Calculated properties

hexagonal trisodium phosphide, -1% isotropic strain within the (0001) plane by HSE06@PBE → calculated minimum direct band gap 1.191 eV
antiperovskite Sm3AlC by r2SCAN (remark: 4f moments left out) → net magnetic moment μ 0.0 μB per atom
Al4AsP3 [P-43m] by PBEsol → birefringence Δn (ne − no) 0.000
Tl2ZnSe4 [I-4] by r2SCAN → mean atomic volume 28 A^3/atom
Al2AsSb [R3m] by LDA → transverse acoustic velocity vT in polycrystalline form 2.903 km/s, Debye temperature from elastic constants 327.7 K
KSrBi2O6 [Pmc21] by r2SCAN → theoretical density 7.07 g/cm³, energy above the convex hull of competing phases -2 meV per atom, cohesive energy Ec 4.08 eV atom⁻¹, density of states at the Fermi level 0.09 per eV per atom
BaN6 [P63/m] by r2SCAN → net magnetic moment μ 0.3 μB per atom
CaTeBrF [P4/nmm] by r2SCAN+rVV10, from the optical spectrum → intraband plasma energy ħω_p 3.70 eV
Th2Mn2Co15 [R-3m] by r2SCAN → net magnetic moment μ 1.6 μB per atom
antiperovskite Sc3InC by PET-OMAD-S (machine-learned potential) (remark: without LO-TO splitting) → highest Γ-point phonon frequency 433 cm-1
Bi2VO5 [Cmc21] by r2SCAN → theoretical density 7.78 g/cm³, energy above the convex hull of competing phases 56 meV per atom, cohesive energy Ec 4.74 eV atom⁻¹
TiWAl2Sn2 [Cc] by PBEsol → theoretical density 7.413 g/cm³, ⟨dNN⟩ 2.699 angstrom, cell length a 9.219 angstrom, b 5.509 angstrom, c 10.26 angstrom, angle β between the conventional lattice vectors a and c 115.9 degrees